{"compound": "Cd7Cu", "space_group": "Fmmm", "method": "PET-OMat-S (machine-learned potential)", "unit cell volume [Å³]": 677.2, "number of formula units Z": 4}